Calculated properties

Crystal; Symmetry; Method; Sommerfeld coefficient [mJ/(mol K²)]
TiCu₃; Pm3̄m, cubic; PBEsol+DMFT; 24.460
Co₂O; Pnnm, orthorhombic; PBEsol+DMFT; 66.33